| formula | space group | case | method | remark | result | experimental value |
|---|---|---|---|---|---|---|
| Hg2Ca3AsP3 | Cm | - | r2SCAN | - | lattice constant a 15.50 Å; lattice constant b 4.289 Å; lattice constant c 6.682 Å; density 5.594 g/cm³; mean distance to the nearest neighbour 2.666 Å; β of the conventional cell 112.9 ° | - |
| CuNd3GeSe7 | P63 | - | r2SCAN+rVV10 | - | shear modulus 32.0 GPa; Young's modulus 81.9 GPa; Poisson ratio 0.28; density 6.34 g/cm³; hydrostatic bulk modulus 62.2 GPa; universal anisotropy index 0.13 | density = 6.403 g/cm³ (hexagonal, calculated from X-ray cell) |
| Zn2Cu3Ni3 | Pmmm | - | r2SCAN | metallic, and in good metals electrons carry most of the heat | bulk over shear modulus 2.56; longitudinal sound speed 5.40 km/s; transverse sound speed 2.74 km/s; mean sound speed 3.07 km/s; Debye temperature 406 K; minimum lattice thermal conductivity 1.2 W/(m K) | - |
| amorphous Al2O3 | - | interstitial Ag, mean over sites, Fermi level at the valence band's top, against fcc Ag | r2SCAN | the same calculation in HSE06 failed its lab check; a learned potential made the glass | formation energy (charge +3) 1.04 eV; formation energy (charge +2) 0.17 eV; formation energy (charge +1) -0.07 eV; formation energy (charge 0) 3.40 eV; formation energy (charge -1) 6.67 eV | - |
| Ga2V2O7 | C2/c | at 300 K | r2SCAN+U | - | lattice thermal conductivity 3.2 W/(m K); isotopically pure lattice thermal conductivity 3.2 W/(m K); lattice thermal conductivity in 100 nm grains 2.6 W/(m K); lattice thermal diffusivity 1.3 mm²/s; isochoric heat capacity 2.57 MJ/(m³ K); heat capacity weighted anharmonic linewidth percent of frequency 3.8 | - |
| InAg2Ca5 | I4/mcm | - | r2SCAN | - | volume 30 Å³ per atom | - |
| MoNb2B2 | P4/mbm | - | r2SCAN | - | permittivity at 633 nm (ε1) 5.5; permittivity at 633 nm (ε2) 24 | - |
| W4HfO12 | I4/mmm | Mo substituting for W, sublattice concentration 1/16 | PBEsol | - | density of states within about 0.4 eV of the Fermi level 0.284 states/eV per atom | - |
| Ru3Ta | - | (0001) slab, ~9 Å thick, outermost Ru replaced by Al | v2-sregTM | - | work function 4.4 eV | - |
| RuSr3NaO6 | R-3c | T = 300 K | r2SCAN | - | lattice thermal conductivity (a) 4.8 W/(m K); lattice thermal conductivity (b) 4.8 W/(m K); lattice thermal conductivity (c) 5.2 W/(m K) | - |
| Cd4SSe3 | C2/m | (010) surface, 9.8 Å film | r2SCAN | - | density of states within about 0.2 eV of the Fermi level 0.135 states/eV per atom | - |
| MgTiCl6 | R-3 | - | HISS | - | bulk modulus 25 GPa | - |